{"formula": "θ-Al2O3", "sg": "No. 12", "case": "hydrogen interstitial defect (H_{i})", "xc": "PBE0", "(+/-) defect level above the top of the valence band [eV]": 4.74}
{"formula": "Pt2SnS6", "sg": "No. 12", "case": "platinum vacancy (V_{Pt})", "xc": "HSE06", "(2+/+) defect level above the top of the valence band [eV]": 0.33, "(2+/+) defect level below the bottom of the conduction band [eV]": 1.60, "(+/0) defect level above the top of the valence band [eV]": 0.58, "donor ionization energy (+/0) [eV]": 1.35, "(0/2-) defect level above the top of the valence band [eV]": 1.61, "(0/2-) defect level below the bottom of the conduction band [eV]": 0.32}